Calculated properties

We ran r2SCAN+rVV10 on tetragonal Ag1 Ba2 Pt3 Sb4 (P-4m2) and found that its perceptual lightness L* is 68, its CIE 1976 a* coordinate is 3, its b* value is -2 and its C* is 4.
When monoclinic Ba3 In3 Zn2 (C2/m) is calculated with DFT (r2SCAN), the enthalpy of formation is -0.43 eV/atom.
When monoclinic As3 Bi4 S1 (Pm) is calculated with r2SCAN+rVV10, the single-crystal elastic constant C46 is 15.0 GPa.
When orthorhombic Ag1 Ca6 Pt5 (Cmmm) is calculated with DFT (r2SCAN), the average net Bader charge per Ca atom is 1.37 e, the average net Bader charge per Pt atom is -1.49 e and the average net Bader charge per Ag atom is -0.73 e.
We ran DFT (r2SCAN) on KNaLaTaO5 (P4/nmm) and found that its magnetic moment is 0.00 μB per atom.
We ran DFT (r2SCAN) on tetragonal K2 Np1 O6 Pt1 (I4/mmm) and found that its Np–O nearest-neighbor distance is 1.85 Å, its Pt–O nearest-neighbor distance is 1.92 Å and its K–O nearest-neighbor distance is 2.92 Å.
When the SrHfO<sub>3</sub>–LaSc<sub>x</sub>Y<sub>1−x</sub>O<sub>3</sub> (x = 0.75) heterointerface, coherently strained to (001)-oriented KTaO<sub>3</sub> is calculated with a dielectric-dependent hybrid with spin–orbit coupling, the valence-band offset (SrHfO<sub>3</sub> minus LaSc<sub>0.75</sub>Y<sub>0.25</sub>O<sub>3</sub>) is -0.530 eV, the computed band gap E<sub>g</sub> of SrHfO<sub>3</sub> is 6.313 eV and the computed band gap E<sub>g</sub> of LaSc<sub>0.75</sub>Y<sub>0.25</sub>O<sub>3</sub> is 6.356 eV.
When the (11-1) facet of monoclinic Ga1 Ge3 Nb1 Zr1 (C2) is calculated with DFT (r2SCAN), the E<sub>surf</sub> is 1.41 J/m^2.